Calculated properties

Q: What does r2SCAN+rVV10 give for Rb₃Li₂I₅ in Imm2?
A: The cell volume V is 748.0 Å³ and the number of formula units Z is 2.

Q: What does AM05 give for ZnGa₂Se₄ in Fd-3m?
A: The cell volume V (56 atoms) is 1217 Å³.

Q: What does vdW-DF-cx give for Fe₂(SeO₃)₃ in P6₃/m?
A: The cell volume V is 392.3 Å³, the number of atoms in the cell is 28 and the volume per atom is 14.01 Å³.

Q: What does DFT (r2SCAN) give for Zr₃Co₄Si₄ in Immm?
A: The cell volume V is 317.9 Å³ and the number of formula units Z is 2.

Task: estimate the PET-MAD-S 1.6 (machine-learned potential) result for In₄HgSeTe₂ in P2/m.
Answer: cell volume V (Z = 1) 225.7 Å³

Task: estimate the r2SCAN+rVV10 result for Pb₂(IO₃)F₃ in Aem2.
Answer: cell volume V (36 atoms) 617.8 Å³ and volume per atom 17.16 Å³

Task: estimate the SevenNet-l3i5 (machine-learned potential) result for InAlP2 in R3m.
Answer: cell volume V (hexagonal axes, 24 atoms) 564.4 Å³ and volume per atom 23.52 Å³

Task: estimate the rVV10 result for ZrS₂Br₂ in C2/m.
Answer: cell volume V (Z = 4) 532.5 Å³ and volume per atom 26.63 Å³

Task: estimate the rMS-RPBEl result for CaTi2Ir2 in I4/mmm.
Answer: cell volume V 195.2 Å³ and number of atoms in the cell 10

Task: estimate the DFT (r2SCAN) result for V2OsIr2Zn in P-4m2.
Answer: cell volume V 163.7 Å³, number of formula units Z 2 and volume per atom 13.64 Å³

Task: estimate the HSE06+D3 result for VNO₂F₆ in Cmmm.
Answer: cell volume V 260.6 Å³ and number of atoms in the cell 20

Task: estimate the DFT (r2SCAN) result for TaRe₂B₆ in Cmcm.
Answer: cell volume V (36 atoms) 340.2 Å³ and volume per atom 9.450 Å³

Task: estimate the N12 result for InGa4P3Sb2 in Imm2.
Answer: cell volume V 481.0 Å³ and number of atoms in the cell 20

Q: What does DFT (r2SCAN) give for Ba₂AgAuPb₆ in Amm2?
A: The cell volume V is 638.4 Å³ and the number of formula units Z is 2.

Q: What does DFT (r2SCAN) give for Pt₉AgIn₂ in P4/mmm?
A: The cell volume V is 192.1 Å³, the number of formula units Z is 1 and the volume per atom is 16.01 Å³.

Q: What does r2SCAN+rVV10 give for Cs2SnI2Br4 in I4/mmm?
A: The cell volume V is 681.5 Å³ and the number of formula units Z is 2.

Q: What does DFT (r2SCAN) give for La4As2O3S6 in Iba2?
A: The cell volume V (60 atoms) is 1372 Å³ and the volume per atom is 22.87 Å³.

Q: What does hybrid DFT (HSE06) give for Sr2WO5 in Pnma?
A: The cell volume V is 439.0 Å³ and the number of formula units Z is 4.

Q: What does MACE-MPA-0 (machine-learned potential) give for CsPrCdSe₃ in Cmcm?
A: The cell volume V is 829.6 Å³, the number of formula units Z is 4 and the volume per atom is 34.57 Å³.

Task: estimate the DFT (r2SCAN) result for HfMn in Pm-3m.
Answer: cell volume V 35.68 Å³ and number of formula units Z 1

Task: estimate the optB88-vdW result for NbTaSi2C4 in P3m1.
Answer: cell volume V 99.33 Å³ and number of formula units Z 1

Task: estimate the r2SCAN+U result for Sr₂NiRhO₆ in I4/m.
Answer: cell volume V 240.4 Å³ and number of formula units Z 2

Q: What does DFT-PBEsol give for NiW in Pmm2?
A: The cell volume V (6 atoms) is 78.59 Å³.

Q: What does DFT (r2SCAN) give for Ti₆CO₂N₃ in C2/m?
A: The cell volume V is 233.0 Å³ and the number of formula units Z is 2.